DFT results

At the HSE06 level, Cs<sub>3</sub>AlP<sub>2</sub>(001) surface in No. 14 (outermost layer Cs, subsurface Cs, P, Cs, P, Cs, Cs and Al, from the bulk band edges) shows a surface ionisation energy of 2.2 eV.
According to HISS, BaV<sub>2</sub>O<sub>6</sub>(010) surface in No. 12 (7.5 Å slab) has a surface ionisation energy of 8.5 eV.
According to r²SCAN+U, triclinic CaNiP2O7 (101) in P-1 (outermost layer O, subsurface Ni, from the bulk band edges) has a surface ionisation energy of 8.0 eV.
At the r²SCAN+rVV10 level, NbBrCl<sub>4</sub>(01-1) surface in No. 2 shows a surface ionisation energy of 7.6 eV.
At the HSE06 level, CsSnSe<sub>3</sub>(11-1) surface in No. 2 (outermost layer Se, subsurface Se and SnSe, from the bulk band edges) shows a surface ionisation energy of 6.0 eV.
At the r2SCAN level, the (010) surface of SmBO3 in P-1 (ending in O over O and Sm, from the bulk band edges) (remark: 4f levels left out) shows a surface ionisation energy of 6.2 eV.
According to r²SCAN+SOC, the (110) surface of BeGeN2 in I-42d (4.4 Å film) has a surface ionisation energy of 5.8 eV.
According to r2SCAN, the (010) surface of K2BeF4 in Pnma (ending in F over K2BeF2, from the bulk band edges) has a surface ionisation energy of 8.4 eV.
According to HSE06, a (100) slab of verbeekite (PdSe<sub>2</sub>) (outermost layer Se, subsurface Pd, from the bulk band edges) has a surface ionisation energy of 6.1 eV.
At the r2SCAN level, the (210) surface of LaInF6 in Fm-3m (ending in F over F, F, LaInF2 and F, from the bulk band edges) shows a surface ionisation energy of 10.8 eV.
According to r2SCAN, the (001) surface of Tl2ThTe3 in C2/m has a surface ionisation energy of 4.4 eV.
According to r2SCAN, Ti<sub>2</sub>Si<sub>2</sub>O<sub>7</sub>(110) surface in No. 12 has a surface ionisation energy of 4.5 eV.
According to WC, KBr<sub>3</sub>(001) surface in No. 2 (21.0 Å slab) has a surface ionisation energy of 6.0 eV.
According to r²SCAN+U, a (001) slab of mcbirneyite (Cu<sub>3</sub>V<sub>2</sub>O<sub>8</sub>) has a surface ionisation energy of 7.2 eV.
At the r2SCAN level, Sc<sub>2</sub>Ti<sub>2</sub>O<sub>7</sub>(010) surface in No. 12 (outermost layer Sc, subsurface 2 O, from the bulk band edges) shows a surface ionisation energy of 7.0 eV.
According to r2SCAN, TiO<sub>2</sub>-II(010) surface in No. 60 (outermost layer 2 O, subsurface Ti, from the bulk band edges) has a surface ionisation energy of 7.5 eV. Measurements on TiO2 (phase not stated) find a surface ionisation energy of 7.3 eV.
At the r2SCAN level, Zr<sub>3</sub>Pd<sub>4</sub>Bi<sub>2</sub>Sb<sub>2</sub>(101) surface in No. 121 (outermost layer half a layer of Bi, subsurface Pd, from the bulk band edges) shows a surface ionisation energy of 4.3 eV.
According to HSE06, CsAl(NH<sub>2</sub>)<sub>4</sub>(100) surface in No. 85 (outermost layer H, subsurface NH, from the bulk band edges) has a surface ionisation energy of 5.0 eV.
At the r2SCAN level, NaPdO<sub>6</sub>I(11-20) surface in No. 149 (5.1 Å slab) shows a surface ionisation energy of 7.1 eV.
According to HSE06, BaBi<sub>2</sub>O<sub>6</sub>(0001) surface in No. 162 (outermost layer half a layer of Ba, subsurface 3 O, from the bulk band edges) has a surface ionisation energy of 6.0 eV.
According to HSE06, the (100) surface of C2H10CdCl4N2 in P21/c (ending in half a plane of Cd over Cl, from the bulk band edges) has a surface ionisation energy of 8.1 eV.
At the r2SCAN level, MgLa<sub>2</sub>MnO<sub>6</sub>(11-20) surface in No. 148 (11.0 Å slab) shows a surface ionisation energy of 6.0 eV.
At the HSE06 level, titanite-type CaSi<sub>2</sub>O<sub>5</sub>(10-1) surface in No. 15 (outermost layer half a layer of SiO<sub>2</sub>, subsurface O, from the bulk band edges) shows a surface ionisation energy of 7.9 eV.
According to r2SCAN, Cu<sub>3</sub>WSbTe<sub>3</sub>(11-20) surface in No. 160 has a surface ionisation energy of 4.2 eV.